Computed values

Bi2S6O21 [P-1], holes
functional: r2SCAN+SOC
remark: The holes are so heavy that they may hop rather than move in bands, which the calculation assumes
S at carrier concentration 1e+18 cm⁻³ and T = 600 K: 802 μV K⁻¹
S at carrier concentration 1e+19 cm⁻³ and T = 600 K: 604 μV K⁻¹
S at carrier concentration 1e+20 cm⁻³ and T = 600 K: 406 μV K⁻¹
S at carrier concentration 1e+21 cm⁻³ and T = 600 K: 213 μV K⁻¹

Sr2AlNbO6 [Fm-3m], holes
functional: r2SCAN+SOC
S at carrier concentration 1e+18 cm⁻³ and T = 600 K: 801 μV K⁻¹
S at carrier concentration 1e+19 cm⁻³ and T = 600 K: 603 μV K⁻¹
S at carrier concentration 1e+20 cm⁻³ and T = 600 K: 405 μV K⁻¹
S at carrier concentration 1e+21 cm⁻³ and T = 600 K: 212 μV K⁻¹